| Compound | Space group | Theory | Remark | 3D O vacancy migration barrier [eV] |
|---|---|---|---|---|
| Y3RuO7 | C2221 | r2SCAN (on a learned potential's structures, which DFT didn't relax again where its forces were small, with any size correction from that potential's own relaxations) | here with no correction for the supercell's size | 1.37 |